| Crystal | Space group | Theory | Λ_50 at 300 K (phonon BTE, r2SCAN) [nm] | τ_4ph⁻¹/τ_tot⁻¹ for heat-carrying modes (r2SCAN-BTE, T = 300 K) [%] |
|---|---|---|---|---|
| BaMnTeO₆ | P312 | DFT-r2SCAN | 27.7 | 5.7 |
| Y₂GaS | Cmcm | DFT-r2SCAN | 44.9 | 12.7 |
| ordered InSb₀.₂₅P₀.₇₅ | Amm2 | r2SCAN+rVV10 | 178.2 | 20.6 |
| Ti₄InAlN₂ | P3̄m1 | DFT-r2SCAN | 34.6 | 6.3 |